At the revPBE level, EuCdGeS4 (Ama2) (remark: in its own antiferromagnetic order) shows a magnetic moment per formula unit of 0.00 μB. According to r²SCAN, NaEr(PO4)F (C2/m) (remark: 4f moments left out) has a magnetic moment per formula unit of 0.00 μB.